* InGa7N8 [Cm]: r²SCAN F_vib including zero-point energy at 50 K 76 meV/atom, F_vib including zero-point energy at 100 K 75 meV/atom, F_vib including zero-point energy at 200 K 67 meV/atom, F_vib including zero-point energy at 298 K 53 meV/atom, F_vib including zero-point energy at 600 K -24 meV/atom, F_vib including zero-point energy at 1000 K -180 meV/atom
* Bi4 Mg1 Ni2 [Cmcm]: r2SCAN+rVV10 reflectance (λ = 450 nm) 52 %, reflectance (λ = 550 nm) 54 %, reflectance (λ = 633 nm) 52 %, reflectance (λ = 650 nm) 52 %